SnTeSe₄ in P2/m, hole carriers by HSE06 + spin-orbit coupling → S (300 K, doping 1e+18 cm⁻³) 486 μV/K, S (300 K, doping 1e+19 cm⁻³) 368 μV/K, S (300 K, doping 1e+20 cm⁻³) 191 μV/K, S (300 K, doping 1e+21 cm⁻³) 67 μV/K
RbSb₂(PO₄)(SO₄)₂ in P1̄, hole carriers by HSE06 + spin-orbit coupling → S (300 K, doping 1e+18 cm⁻³) 707 μV/K, S (300 K, doping 1e+19 cm⁻³) 509 μV/K, S (300 K, doping 1e+20 cm⁻³) 310 μV/K, S (300 K, doping 1e+21 cm⁻³) 107 μV/K
Ta2Co2AlSb in I-42d, electrons by r²SCAN + spin-orbit coupling (remark: The undoped crystal's own electrons and holes change the coefficient by 10 μV/K or more up to 10¹⁸ per cm³ at 900 K, and the second set's often at heavier doping and lower temperature too. Those values hang on the gap, and on giving electrons and holes the same relaxation time. HSE06 gives these bands a gap of 1.31 eV) → S (300 K, doping 1e+18 cm⁻³) -582 μV/K, S (300 K, doping 1e+19 cm⁻³) -385 μV/K, S (300 K, doping 1e+20 cm⁻³) -201 μV/K, S (300 K, doping 1e+21 cm⁻³) -71 μV/K
CaSnN2 in R-3m, electrons by HSE06 + spin-orbit coupling → S (300 K, doping 1e+18 cm⁻³) -290 μV/K, S (300 K, doping 1e+19 cm⁻³) -118 μV/K, S (300 K, doping 1e+20 cm⁻³) -31 μV/K